Calculated properties

Formula  Symmetry  Case  Theory  Result
BaAg2As2  No. 139  -  optB86b-vdW  electronic DOS in a window of about ±0.2 eV centered on the Fermi energy 0.389 states/eV per atom
Nb3Os  No. 223  at the lattice parameters of Mo3Os  r²SCAN  electronic DOS in a window of about ±0.2 eV centered on the Fermi energy 0.579 states/eV per atom
CSi2  No. 119  -  r²SCAN  electronic DOS in a window of about ±0.2 eV centered on the Fermi energy 0.196 states/eV per atom
B2 MgSc  -  -  LDA  electronic DOS in a window of about ±0.2 eV centered on the Fermi energy 1.271 states/eV per atom; mean Fermi speed 3.001 10⁵ m/s; direction-averaged ω_p 4.238 eV; mean ρ_0 × λ over crystal directions 9.750 10⁻¹⁶ Ω m²
VTiSi4  F222  -  optB88-vdW  electronic DOS in a window of about ±0.2 eV centered on the Fermi energy 0.345 states/eV per atom
Ti2ZnSn  No. 47  (110) surface, 11.8-Å-thick slab  PW91  electronic DOS in a window of about ±0.2 eV centered on the Fermi energy 1.060 states/eV per atom
ScSe  Fm-3m  on the lattice of ScS  AM05  electronic DOS in a window of about ±0.2 eV centered on the Fermi energy 0.470 states/eV per atom; mean Fermi speed 7.928 10⁵ m/s; shear modulus (VRH average) 62.29 GPa; E_Hill 165.2 GPa; elastic stiffness constant C11 398.2 GPa; elastic stiffness constant C12 38.78 GPa
Be  P63/mmc  at 6 GPa  LDA  electronic DOS in a window of about ±0.2 eV centered on the Fermi energy 0.049 states/eV per atom